{"formula": "Gd2Ni2Sn", "sg": "Cmmm", "xc": "r2SCAN", "quadrupole coupling size (Ni) [MHz]": 25.6, "highest NQR line (Ni) [MHz]": 13.2, "field gradient Vzz (Sn) [×10²¹ V/m²]": -11.4, "field gradient's asymmetry (Sn)": 0.64}
{"formula": "Cs2In2As2O7", "sg": "Imm2, no. 44", "xc": "r2SCAN", "quadrupole coupling size (As) [MHz]": 175, "highest NQR line (As) [MHz]": 87.7}
{"formula": "BaSrHfNbO6", "sg": "F-43m, no. 216", "xc": "r2SCAN", "quadrupole coupling size (O) [MHz]": 0.509, "highest NQR line (O) [MHz]": 0.151}
{"formula": "Cs2Co(SO4)2·6H2O", "sg": "P21/c", "xc": "r2SCAN+U", "quadrupole coupling size (Co) [MHz]": 106, "highest NQR line (Co) [MHz]": 22.5, "field gradient Vzz (S) [×10²¹ V/m²]": -0.60, "field gradient's asymmetry (S)": 0.89, "quadrupole coupling size (S) [MHz]": 1.01, "highest NQR line (S) [MHz]": 0.568}
{"formula": "SrRuGa3", "sg": "C2/m", "xc": "r2SCAN", "quadrupole coupling size (Ru) [MHz]": 17.3, "highest NQR line (Ru) [MHz]": 5.13}
{"formula": "CaPd9Sb2", "sg": "P4/mmm", "xc": "r2SCAN", "quadrupole coupling size (Sb) [MHz]": 15.4, "highest NQR line (Sb) [MHz]": 4.61}
{"formula": "RbNbCl6", "sg": "C2/c", "xc": "r2SCAN+rVV10", "quadrupole coupling size (Nb) [MHz]": 2.04, "highest NQR line (Nb) [MHz]": 0.339}
{"formula": "Mg2ZrPd3", "sg": "P4/mmm, no. 123", "xc": "r2SCAN", "quadrupole coupling size (Zr) [MHz]": 19.9, "highest NQR line (Zr) [MHz]": 5.98}